DFT results

Within r²SCAN, the lanthanum gold tin sulfide La3AuSnS7 in P6_3, no. 173 (remark: signs depend on the cell's orientation) is found to have an electronic contribution to the Pockels coefficient r33 of -0.13 pm/V, an electronic contribution to the Pockels coefficient r51 of 0.66 pm/V, an electronic contribution to the Pockels coefficient r41 of 0.00 pm/V and an electronic contribution to the Pockels coefficient r13 of 0.64 pm/V. Within r²SCAN, CaCu2SiS4 in I-42m (remark: signs depend on the cell's orientation) is found to have an electronic contribution to the Pockels coefficient r41 of 0.57 pm/V and an electronic contribution to the Pockels coefficient r63 of 0.53 pm/V. the barium selenide BaSe3 in P-42_1m, no. 113 was studied in r2SCAN and r2SCAN+rVV10 (remark: signs depend on the cell's orientation), where its electronic contribution to the Pockels coefficient r63 equals 0.55 pm/V and its electronic contribution to the Pockels coefficient r41 equals 0.57 pm/V. Within r²SCAN, BaNa2Si2O6 in P2_1, no. 4 (remark: signs depend on the cell's orientation) is found to have an electronic contribution to the Pockels coefficient r32 of 0.00 pm/V, an electronic contribution to the Pockels coefficient r12 of -0.13 pm/V, an electronic contribution to the Pockels coefficient r52 of -0.01 pm/V, an electronic contribution to the Pockels coefficient r61 of -0.13 pm/V, an electronic contribution to the Pockels coefficient r43 of 0.00 pm/V and an electronic contribution to the Pockels coefficient r22 of 0.20 pm/V. Within r²SCAN, beta-VAgO3 in Cm, no. 8 (remark: signs depend on the cell's orientation) is found to have an electronic contribution to the Pockels coefficient r31 of -0.07 pm/V, an electronic contribution to the Pockels coefficient r62 of 0.04 pm/V, an electronic contribution to the Pockels coefficient r51 of -0.12 pm/V, an electronic contribution to the Pockels coefficient r42 of 0.56 pm/V, an electronic contribution to the Pockels coefficient r33 of -0.79 pm/V and an electronic contribution to the Pockels coefficient r21 of 0.07 pm/V. Within r²SCAN, CaO2 in Pna21 (remark: signs depend on the cell's orientation) is found to have an electronic contribution to the Pockels coefficient r33 of -2.08 pm/V, an electronic contribution to the Pockels coefficient r23 of -0.52 pm/V, an electronic contribution to the Pockels coefficient r13 of -0.59 pm/V, an electronic contribution to the Pockels coefficient r42 of -0.48 pm/V and an electronic contribution to the Pockels coefficient r51 of -0.55 pm/V. Within r²SCAN, CsAlF4 in P-62m (remark: signs depend on the cell's orientation) is found to have an electronic contribution to the Pockels coefficient r11 of -0.23 pm/V. GaSbO4 in I41md was studied in r²SCAN (remark: signs depend on the cell's orientation), where its electronic contribution to the Pockels coefficient r33 equals 0.05 pm/V, its electronic contribution to the Pockels coefficient r13 equals 0.03 pm/V and its electronic contribution to the Pockels coefficient r51 equals 0.02 pm/V.